At the DFT-PBEsol level, Co4Al5Si (C2/m) shows a volume of the unit cell (Z = 2) of 259.3 Å³ and a volume per atom of 12.97 Å³.